DFT results

Crystal; Space group; Method; Result
LiTiMnH6; F-43m; GGA-PBEsol; total spin moment per formula unit 0.00 μB
Gd4N2S3; C2/m; r²SCAN; magnetic moment 0.00 μB/formula unit
SrAlTcO5; C2/c; r²SCAN; total magnetic moment per formula unit 0.00 μB
OsBr2Cl2; P-31m; r²SCAN; net moment 0.00 μB/formula unit